DFT results

compound	theory	remark	result
Fm-3m ThGe(100) on Im-3m W(110)	r²SCAN+rVV10	-	separation work 3.41 J/m²; shortest interatomic distance across the interface 2.55 Å; junction contact potential -1.11 eV
P6/mmm YCu5(10-10) on I41/amd TiO2(101)	r²SCAN+rVV10	this method failed a lab check: work of separation	separation work 1.92 J/m²
cubic KMgF$_{3}$(100) on top of monoclinic Y$_{2}$Si$_{2}$O$_{7}$(110)	r²SCAN+rVV10	-	separation work 1.14 J/m²; shortest interatomic distance across the interface 1.98 Å; potential step due to the interface dipole -0.521 eV
Pnma GeS(100) on C2/c Ba2ZnO3(001)	r²SCAN+rVV10	-	separation work 0.830 J/m²; shortest interatomic distance across the interface 1.85 Å; potential step due to the interface dipole 1.90 eV
scheelite-type HfGeO$_{4}$(001) on top of cubic CdTe(100)	r²SCAN+rVV10	-	separation work 0.339 J/m²; shortest interatomic distance across the interface 2.54 Å; potential step due to the interface dipole -0.221 eV
rhombohedral Sb$_{2}$Te$_{3}$(0001) on top of rhombohedral NiTiO$_{3}$(0001)	r²SCAN+rVV10	-	separation work 0.47 J/m²; shortest interatomic distance across the interface 2.91 Å; potential step due to the interface dipole -0.43 eV
monoclinic MoO$_{2}$(10$\bar{1}$) on top of hexagonal Mg(0001), fit 2	r²SCAN+rVV10	-	separation work 2.28 J/m²; shortest interatomic distance across the interface 1.90 Å; junction contact potential 0.921 eV
Al(111) on LiCl(001) (rock salt structure)	r²SCAN+rVV10	this method failed a lab check: a work of adhesion's change between two substrates	ideal work of separation (W$_{sep}$) 0.260 J/m²; work of adhesion (limited to the metal's work of cohesion) 0.261 J/m²; equilibrium contact angle 138 degrees
tetragonal Ba$_{2}$CaWO$_{6}$(112) on top of cubic La$_{2}$O$_{3}$(110)	r²SCAN+rVV10	-	separation work 1.34 J/m²; shortest interatomic distance across the interface 2.27 Å; potential step due to the interface dipole 0.794 eV
cubic TiN(100) on top of hexagonal YGa$_{2}$(0001)	r²SCAN+rVV10	-	separation work 1.83 J/m²; shortest interatomic distance across the interface 2.39 Å; junction contact potential -0.943 eV
cubic NiAl(110) on top of tetragonal TiAl(101)	r²SCAN+rVV10	-	separation work 3.28 J/m²; shortest interatomic distance across the interface 2.36 Å; junction contact potential 0.536 eV
cubic InP(110) on top of orthorhombic Zn$_{2}$SnO$_{4}$(010) [spinel (110)]	r²SCAN+rVV10	-	separation work 1.73 J/m²; shortest interatomic distance across the interface 2.13 Å; potential step due to the interface dipole 0.180 eV
tetragonal CoPt(001) on top of tetragonal Cu$_{2}$ZnGeSe$_{4}$(001)	r²SCAN+rVV10	this method failed a lab check: work of separation	separation work 2.11 J/m²
Rh(001) on N-ended MoN(11−20) (δ-MoN structure)	r²SCAN+rVV10	-	ideal work of separation (W$_{sep}$) 3.03 J/m²; work of adhesion (limited to the metal's work of cohesion) 3.03 J/m²; equilibrium contact angle 91 degrees; film–substrate separation 0.80 Å
rhombohedral LaAlO$_{3}$(11$\bar{2}$0) on top of rhombohedral RbTmO$_{2}$(10$\bar{1}$4)	r²SCAN+rVV10	-	separation work 0.835 J/m²; shortest interatomic distance across the interface 2.31 Å; potential step due to the interface dipole 2.22 eV
zircon-type TaBO$_{4}$(110) on top of SnSe(010) [Cmcm]	r²SCAN+rVV10	-	separation work 0.0802 J/m²; shortest interatomic distance across the interface 2.92 Å; potential step due to the interface dipole 0.628 eV